Calculated properties

Formula, Space group, Method, Result
tetragonal CoHfPt6, P4/mmm, SevenNet-l3i5 (machine-learned potential), unit cell volume 125.1 Å³; number of atoms in the cell 8
monoclinic Ce5N6Sm, C2/m, r2SCAN, unit cell volume (24 atoms) 391.4 Å³; volume per atom 16.31 Å³
monoclinic ordered Mg0.5Cd0.5S0.5Se0.5, Cm, PBEsol, unit cell volume (16 atoms) 404.9 Å³
MnRh3Ir12, P4/mmm, r2SCAN, unit cell volume (16 atoms) 224.6 Å³
monoclinic CuRbTe3, C2/c, r2SCAN+SOC, unit cell volume 661.8 Å³; number of atoms in the cell 20
orthorhombic Si6Ta2V, C222, MACE-MPA-0 (machine-learned potential), unit cell volume 251.4 Å³; number of atoms in the cell 18
monoclinic O2Sc5, C2/m, r2SCAN+rVV10, unit cell volume 235.9 Å³; number of atoms in the cell 14; volume per atom 16.85 Å³
WO2(SO4), P21/c, HSE06+D3, unit cell volume (Z = 4) 421.1 Å³
tetragonal Cl4LiTb, I4_1/a, r2SCAN+rVV10, unit cell volume 534.0 Å³; number of formula units Z 4
α-quartz GeO2, -, PBE, unit cell volume (Z = 3) 126.3 Å³
rhombohedral B4FKO6, R3, r2SCAN, unit cell volume (hexagonal axes) 601.2 Å³; number of formula units Z 3; volume per atom 16.70 Å³
trigonal Cd2HgS2Te, P3m1, r2SCAN+D3(BJ)+SOC, unit cell volume 336.1 Å³; number of formula units Z 2; volume per atom 28.00 Å³
orthorhombic I4Li2Mg, Cmmm, HSE06, unit cell volume (Z = 2) 431.1 Å³
monoclinic ordered Ba0.5Sr0.25Ca0.25Te, P2/m, WC, unit cell volume 299.4 Å³; number of atoms in the cell 8; volume per atom 37.43 Å³
Ba3Au2, R-3, PET-OMat-S (machine-learned potential), "unit cell volume (hexagonal axes, 45 atoms) 1774 Å³; volume per atom 39.43 Å³"
tetragonal I6KNa2Sb, P4/m, PET-MAD-S 1.6 (machine-learned potential), unit cell volume 452.4 Å³; number of atoms in the cell 10; volume per atom 45.24 Å³
orthorhombic Al2Ti, Cmcm, PET-OMAD-S (machine-learned potential), unit cell volume 189.7 Å³; number of atoms in the cell 12
trigonal HfN2Zn, P3m1, HSE06, unit cell volume (4 atoms) 48.41 Å³; volume per atom 12.10 Å³
orthorhombic BiNiTe, Pmn2_1, PBEsol, unit cell volume (6 atoms) 135.7 Å³
oxammite (C2H10N2O5), -, HSE06+D3, unit cell volume (Z = 2) 299.8 Å³
orthorhombic Be2N8Si5, Pmn2_1, r2SCAN, unit cell volume 275.1 Å³; number of atoms in the cell 30; volume per atom 9.170 Å³
ZrPtSe4, P2/m, PBE+D3(BJ), unit cell volume 133.2 Å³; number of formula units Z 1; volume per atom 22.20 Å³
Fe2Pt2Ni3, C2/m, PBEsol, unit cell volume (14 atoms) 169.8 Å³
ZrTiSiGe, Pm, SevenNet-l3i5 (machine-learned potential), unit cell volume (16 atoms) 274.3 Å³; volume per atom 17.15 Å³